rhombohedral IrSn₆CoF₆ (R3̄, rhombohedral) by r2SCAN+rVV10 → conventional cell volume (hexagonal axes) 751.4 Å³, number of atoms in the cell 42
TlGaSeTe (P-6m2) by PET-OMat-S+D3(BJ) (machine-learned potential) → conventional cell volume (Z = 2) 237.6 Å³
AuHg3 (Pm-3n) by r2SCAN+SOC → conventional cell volume (Z = 2) 172.4 Å³
tetragonal InGa₃Ba (I4mm, tetragonal) by r2SCAN → conventional cell volume (10 atoms) 245.2 Å³
monoclinic In₂Sc₂YN₅ (C2/m, monoclinic) by PET-OMAD-S (machine-learned potential) → conventional cell volume 246.6 Å³, number of atoms in the cell 20
tetragonal AlAgSiS₄ (I4̄, tetragonal) by r2SCAN → conventional cell volume 309.7 Å³, number of formula units Z 2
RbBrF2 (R-3m) by mBEEF → conventional cell volume (hexagonal axes) 329.1 Å³, number of formula units Z 3
Nb2W7 (P-3m1) by PET-OMat-S (machine-learned potential) → conventional cell volume 149.1 Å³, number of formula units Z 1
orthorhombic VCoO₃ (Cmcm, orthorhombic) by PET-OMat-S (machine-learned potential) → conventional cell volume (Z = 4) 290.9 Å³
wurtzite MgTe by PET-MAD-S 1.6 (machine-learned potential) → conventional cell volume 135.3 Å³, number of atoms in the cell 4
hexagonal Ga₃Cu₂Y (P6/mmm, hexagonal) by PBEsol → conventional cell volume 95.31 Å³, number of atoms in the cell 6, volume per atom 15.88 Å³
tetragonal Co₂Y₂LaB₂C₃ (I4/mmm, tetragonal) by PBEsol → conventional cell volume 262.9 Å³, number of atoms in the cell 20
MgSi2B6 (R3m) by r2SCAN → conventional cell volume (hexagonal axes, 27 atoms) 346.4 Å³
triclinic MnSO₄ (P1̄, triclinic) by r2SCAN+U → conventional cell volume (12 atoms) 158.4 Å³
rhombohedral Tl₂O (R3̄m, rhombohedral) by PBE+D3(BJ) → conventional cell volume (hexagonal axes) 414.0 Å³, number of atoms in the cell 18
orthorhombic CGe (Pmm2, orthorhombic) by r2SCAN → conventional cell volume (8 atoms) 98.08 Å³
tetragonal Sn₂Lu₂Ca₂O (I4/mmm, tetragonal) by r2SCAN → conventional cell volume 348.7 Å³, number of atoms in the cell 14
orthorhombic NbAsO₄ (Pnna, orthorhombic) by r2SCAN → conventional cell volume 322.6 Å³, number of atoms in the cell 24
monoclinic GaAgCd₄O₆ (P2/m, monoclinic) by PBEsol → conventional cell volume 149.5 Å³, number of atoms in the cell 12
tetragonal Hf₅Te₄ (I4/m, tetragonal) by PET-OMat-S (machine-learned potential) → conventional cell volume (18 atoms) 438.0 Å³
rhombohedral Hg₅O (R3̄m, rhombohedral) by r2SCAN+rVV10 → conventional cell volume (hexagonal axes, 18 atoms) 391.0 Å³
Ga3AlSbAs3 (Pmm2) by r2SCAN → conventional cell volume 194.4 Å³, number of formula units Z 1, volume per atom 24.30 Å³
delafossite RhCuO₂ (R3̄m, rhombohedral) by r2SCAN → conventional cell volume (hexagonal axes) 141.1 Å³, number of formula units Z 3
Sn3Si2C3 (Fmm2) by HISS → conventional cell volume 551.5 Å³, number of atoms in the cell 32, volume per atom 17.24 Å³